First-principles data

DFT (r2SCAN) gives NdOF in Pnma (at 300 K) a cubic forces at classical thermal displacements percent of harmonic of 14, a four phonon percent of heat carrying phonons scattering of 21 and a tunnelling percent of conductivity of 16.

DFT (r2SCAN) predicts that PtK6F12 in R-3 has a states at the Fermi level per eV per atom of its element (Pt 5d) of 0.013 and a states at the Fermi level per eV per atom of its element (F 2p) of 1.04.

r2SCAN+rVV10 predicts that MgTlBr3 in Pnma has a calculated least direct gap with spin-orbit coupling of 3.33 eV.

DFT (r2SCAN) gives Mg5Sc6Ge in Cmmm an energy of formation of -0.17 eV per atom.